Compound; Symmetry; Method; ΔE_OH* (r2SCAN) [eV]; ΔE_OOH* (r2SCAN) [eV]; Adsorption energy of OH relative to that of OOH at the r²SCAN level [eV]
MnCu4Te4(112) surface; I-42m; r²SCAN; 0.74; 4.04; -3.305